Simulation summary

According to r2SCAN meta-GGA, orthorhombic Na<sub>5</sub>Ni<sub>5</sub>Al<sub>8</sub>O<sub>24</sub> (Amm2) (remark: the magnetic order is undecided) has a total magnetic moment per formula unit of 3.00 μB.